1. Cu3AlS4 [#121]: r2SCAN magnetic moment per formula unit 0.00 μB
2. SrSc2TiS6 [#62]: r2SCAN magnetic moment per formula unit 0.00 μB
3. MnNb2S6 [#12]: r²SCAN+rVV10 magnetic moment per formula unit 0.00 μB
4. Li4Co3O7 [#2]: r²SCAN+U magnetic moment per formula unit 0.00 μB